Na2ReCl6 (space group R-3)
functional: r2SCAN+rVV10
maximum local moment m_max: 1.82 μ_B
magnetic polarization J: 0.00 T
E(lowest non-FM order) − E(FM): -9.4 meV per magnetic atom

NaV3(SO4)2(OH)6 (space group R-3m)
functional: r2SCAN+U
remark: the magnetic order is undecided
maximum local moment m_max: 1.56 μ_B
magnetic polarization J: 0.27 T
E(lowest non-FM order) − E(FM): 0.0 meV per magnetic atom

orthorhombic As2EuTh2 (space group Pnma, No. 62)
functional: r2SCAN
maximum local moment m_max: 6.86 μ_B
magnetic polarization J: 0.00 T
magnitude of the spin polarisation P at the Fermi energy: 0.0 %
E(lowest non-FM order) − E(FM): -42 meV per magnetic atom

orthorhombic BiTh (space group Cmcm, No. 63)
functional: r2SCAN
maximum local moment m_max: 0.45 μ_B
magnetic polarization J: 0.15 T
magnitude of the spin polarisation P at the Fermi energy: 32 %
E(lowest non-FM order) − E(FM): 5 meV per magnetic atom